## Cu$_{3}$CrF$_{12}$ (space group R-3)
r2SCAN+U results
cell volume V (hexagonal axes): 563.0 Å³
number of formula units Z: 3

## TaCoNi (space group Imma)
PBEsol results
cell volume V (Z = 4): 148.0 Å³
volume per atom: 12.33 Å³

## skutterudite PrRu4P12
vdW-DF3-opt2 results
cell volume V: 527.7 Å³
number of formula units Z: 2

## Y$_{2}$NF$_{3}$ (space group P2/c)
r2SCAN results
cell volume V (12 atoms): 168.6 Å³
volume per atom: 14.05 Å³

## NaCuC$_{2}$ (space group P4/mmm)
HSE06 results
cell volume V: 71.05 Å³
number of formula units Z: 1

## HfSc$_{2}$Cu (space group P4/mmm)
MS-PBEl results
cell volume V: 80.84 Å³
number of formula units Z: 1

## NaLiCuPS4 (space group I-4)
HSEsol results
cell volume V: 306.6 Å³
number of atoms in the cell: 16

## ScAl$_{2}$F$_{9}$ (space group P4/mmm)
PET-MAD-S 1.6+D3(BJ) (machine-learned potential) results
cell volume V: 160.0 Å³
number of formula units Z: 1
volume per atom: 13.33 Å³

## Ba$_{2}$BiTaO$_{6}$ (space group R-3)
PBEsol results
cell volume V (hexagonal axes): 466.7 Å³
number of formula units Z: 3
volume per atom: 15.56 Å³

## ZrPtGe2 (space group Pmn21)
PET-MAD-S 1.6 (machine-learned potential) results
cell volume V (8 atoms): 144.0 Å³

## Pb2ZrTiO6 (space group P4mm)
PBEsol results
cell volume V (10 atoms): 135.3 Å³
volume per atom: 13.53 Å³

## GdMgNi$_{4}$ (space group F-43m)
r2SCAN results
cell volume V (24 atoms): 337.9 Å³

## H4BN (space group Amm2)
r2SCAN+rVV10 results
cell volume V (12 atoms): 96.24 Å³
volume per atom: 8.020 Å³

## LaZrSbO$_{6}$ (space group P312)
SevenNet-l3i5 (machine-learned potential) results
cell volume V (9 atoms): 134.2 Å³

## Tl2Cr2TeSe6 (space group C2/m)
r2SCAN+rVV10 results
cell volume V (Z = 2): 573.1 Å³

## Ba4Sb2S (space group I4/mmm)
LDA results
cell volume V: 570.2 Å³
number of formula units Z: 2